DFT results

r2SCAN run on Ag₃Ni₂Y₂ in Cmmm finished: shear modulus μ = 32.6 GPa, Young's modulus (Y) = 87.1 GPa, transverse contraction ratio = 0.33, crystal density = 7.78 g cm⁻³, modulus of hydrostatic compression = 86.9 GPa, universal anisotropic index = 0.84
r²SCAN+rVV10 run on Ag₁₆CoHg₈S₂₄Se₈Sn₇ in Cm finished: shear modulus μ = 12 GPa, Young's modulus (Y) = 33 GPa
r2SCAN run on Hf3Zr2Fe2 in C2/m finished: shear modulus μ = 46.1 GPa, Young's modulus (Y) = 122 GPa, transverse contraction ratio = 0.32, crystal density = 10.3 g cm⁻³, modulus of hydrostatic compression = 110 GPa, universal anisotropic index = 0.36
r²SCAN+rVV10 run on Ca6ZrSe8 in Fm-3m finished: shear modulus μ = 32.4 GPa, Young's modulus (Y) = 79.2 GPa, transverse contraction ratio = 0.22, crystal density = 3.98 g cm⁻³, modulus of hydrostatic compression = 47.8 GPa, universal anisotropic index = 0.32
r²SCAN+rVV10 run on Ho₃Se₂Sn in P3̄m1 finished: shear modulus μ = 41 GPa, Young's modulus (Y) = 103 GPa
r²SCAN+rVV10 run on C₂₄H₂₁F₂NO₃ in P1 finished: shear modulus μ = 6.5 GPa, Young's modulus (Y) = 16.9 GPa, transverse contraction ratio = 0.30, crystal density = 1.47 g cm⁻³, modulus of hydrostatic compression = 11.9 GPa, universal anisotropic index = 2.8
r2SCAN run on FeMn₃Zr₂ in C2 finished: shear modulus μ = 62.5 GPa, Young's modulus (Y) = 152 GPa, transverse contraction ratio = 0.21, crystal density = 7.02 g cm⁻³, modulus of hydrostatic compression = 88.5 GPa, universal anisotropic index = 0.17
r2SCAN run on Sr2HfO4 in P42/ncm finished: shear modulus μ = 63.9 GPa, Young's modulus (Y) = 165 GPa, transverse contraction ratio = 0.29, crystal density = 6.51 g cm⁻³, modulus of hydrostatic compression = 129 GPa, universal anisotropic index = 0.34
r²SCAN+rVV10 run on As₄S₂Se in R3̄m finished: shear modulus μ = 22 GPa, Young's modulus (Y) = 54 GPa
r2SCAN run on alpha-O₈Pb₃V₂ in C2 finished: shear modulus μ = 22.1 GPa, Young's modulus (Y) = 55.5 GPa, transverse contraction ratio = 0.26, crystal density = 7.11 g cm⁻³, modulus of hydrostatic compression = 36.4 GPa, universal anisotropic index = 1.0
r2SCAN run on AlC₂PTa₄ in P6̄m2 finished: shear modulus μ = 135 GPa, Young's modulus (Y) = 336 GPa, transverse contraction ratio = 0.24, crystal density = 12 g cm⁻³, modulus of hydrostatic compression = 216 GPa, universal anisotropic index = 0.51
r2SCAN run on Al₃Mn₄Ni₂ in I4/mmm finished: shear modulus μ = 67 GPa, Young's modulus (Y) = 161 GPa